Computed values

- sodium palladium phosphide Na2Pd6P [Fm-3m, cubic]: r2SCAN lightness in the CIE L*a*b* color space 72, a* (CIELAB colour) 7, b* coordinate in CIELAB colour space 7, CIELAB chroma 10
- rubidium calcium fluoride Rb4Ca3F10 [I4/mmm, tetragonal]: r²SCAN with spin–orbit coupling bandgap (r2SCAN, SOC included) 7.00 eV
- WN(0001) on a Ba2ZrS4(001) substrate: r²SCAN+rVV10 shortest interatomic distance across the interface 2.45 angstrom, interface dipole potential step ΔV 3.10 eV
- iron cobalt germanide Fe2Co3Ge [C2/m, monoclinic]: r2SCAN calculated band gap 0.0 eV
- C17H12F4O [P-1, triclinic]: HSE06 calculated smallest direct gap 3.52 eV, calculated band-gap energy (incl. SOC) 3.47 eV
- Nb-Fe-Rh compound Nb3FeRh2 [P4/mmm, tetragonal]: PET-OMat-S (machine-learned potential) lowest zone-center optical phonon frequency (negative if imaginary) 70.91 1/cm
- a-Sc0.7Sr0.3O1.35 in contact with GaN: r²SCAN with hybrid band edges (remark: a learned potential made the glass) valence band discontinuity (barrier for holes from GaN into Sc0.7Sr0.3O1.35) 0.809 eV
- chalcopyrite cadmium germanium phosphide: MACE-MPA-0 (machine-learned potential) lowest zone-center optical phonon frequency (negative if imaginary) 56.41 1/cm
- CsRbK4Te2H2 [I4/mmm, tetragonal], [110] axis strained uniaxially by -1.5%: AM05 average volume per atom 33 Å³/atom
- K4ZnP2 [R-3m]: r²SCAN+rVV10 vibrational free energy at 50 K 24 meV atom⁻¹, vibrational free energy at 100 K 18 meV atom⁻¹, vibrational free energy at 200 K -7 meV atom⁻¹, vibrational free energy at 298 K -44 meV atom⁻¹, vibrational free energy at 600 K -200 meV atom⁻¹, vibrational free energy at 1000 K -466 meV atom⁻¹
- Mg-Au-Zn compound Mg3Au3Zn2 [Immm, orthorhombic]: r2SCAN plasma energy 7.79 eV, root-mean-square Fermi velocity 11.9 ×10⁵ m/s, λ × ρ_0 10.2 ×10⁻¹⁶ Ω m², ħω_p,min 7.64 eV, maximum plasma frequency 8.04 eV, product of resistivity and electron mean free path along the most favourable axis 9.70 ×10⁻¹⁶ Ω m²
- Fe5O(PO4)3 [P21/m, monoclinic]: HSE06 maximum absolute local magnetic moment on Fe (atomic-sphere integration) 3.94 Bohr magnetons, maximum absolute local magnetic moment on O (atomic-sphere integration) 0.12 Bohr magnetons